First-principles data

According to HSE06+D3(BJ), Hf2TiSe3S3 (P1) has an alloy formation enthalpy from the R-3 parent compounds Hf₂TiSe₆ and Hf₂TiS₆ of 3.115 meV/atom.